First-principles data

HSE12s+SOC predicts that La₂Al₄SnSi₃ (space group Amm2) has a unit cell volume of 412.3 Å³ and a number of atoms in the cell of 20.
r2SCAN+rVV10 predicts that Rb₂OsBr₂Cl₄ (space group Fmmm) has a unit cell volume of 1008 Å³ and a number of atoms in the cell of 36.
HSE06 predicts that GaAlB₂As₄ (space group Amm2) has a unit cell volume of 287.1 Å³, a number of atoms in the cell of 16 and a volume per atom of 17.94 Å³.
PBEsol gives NaNO2 (space group Imm2) a unit cell volume of 106.1 Å³ and a number of atoms in the cell of 8.
r²SCAN gives FeNi₄ (space group I4/m) a unit cell volume (Z = 2) of 107.7 Å³.
r2SCAN+rVV10 predicts that MgHgSn₂Sb₄ (space group I4̄) has a unit cell volume (48 atoms) of 1647 Å³.
BLYP gives NaHf₂N₃ (space group P3̄m1) a unit cell volume (Z = 1) of 78.81 Å³ and a volume per atom of 13.14 Å³.
BLYP gives hcp Co (space group P63/mmc) a unit cell volume (2 atoms) of 22.70 Å³ and a volume per atom of 11.35 Å³.
PBEsol predicts that PbGeSi₄N₈ (space group Pm) has a unit cell volume (14 atoms) of 166.3 Å³.
r²SCAN predicts that D019 WIr₃ has a unit cell volume of 116.2 Å³ and a number of atoms in the cell of 8.
r²SCAN gives Li7Ag5Se6 (space group P-4m2) a unit cell volume of 349.2 Å³, a number of formula units Z of 1 and a volume per atom of 19.40 Å³.
r2SCAN+D4 gives nitronium nitrate (N2O5) (space group P63/mmc) a unit cell volume (Z = 2) of 162.1 Å³ and a volume per atom of 11.58 Å³.
SevenNet-l3i5 (machine-learned potential) predicts that Y₂InN (space group R3̄m) has a unit cell volume (hexagonal axes, 12 atoms) of 251.4 Å³ and a volume per atom of 20.95 Å³.
PBEsol gives In₈PAs₆Sb (space group Pmm2) a unit cell volume of 458.2 Å³ and a number of formula units Z of 1.
r²SCAN predicts that SrHfTeO₆ (space group P312) has a unit cell volume (Z = 1) of 132.5 Å³.
r2SCAN+rVV10 gives rock-salt MgS (space group Fm-3m) a unit cell volume of 139.8 Å³ and a number of atoms in the cell of 8.
PBEsol gives Nb₁₀ReNi (space group I4/mmm) a unit cell volume (24 atoms) of 401.0 Å³.
r²SCAN gives Na₃AgPd₂Te₄ (space group Cm) a unit cell volume (Z = 2) of 525.2 Å³.
MACE-MPA-0 (machine-learned potential) predicts that CaSnZn₂O₄ (space group Pmm2) has a unit cell volume of 134.9 Å³ and a number of formula units Z of 1.
r²SCAN predicts that Zr₅CuSb₃ (space group P6₃/mcm) has a unit cell volume of 373.9 Å³, a number of formula units Z of 2 and a volume per atom of 20.77 Å³.
r²SCAN predicts that Li23(O2)24 (space group C2/m) has a unit cell volume (142 atoms) of 1315 Å³ and a volume per atom of 9.260 Å³.
MACE-MPA-0 (machine-learned potential) gives Sc6ZnInC2 (space group P4/mmm) a unit cell volume (10 atoms) of 183.3 Å³.
SevenNet-0 (machine-learned potential) gives YAl₃O₆ (space group R3) a unit cell volume (hexagonal axes) of 296.6 Å³ and a number of atoms in the cell of 30.
PBEsol gives WGa4 (space group Immm) a unit cell volume of 170.6 Å³, a number of atoms in the cell of 10 and a volume per atom of 17.06 Å³.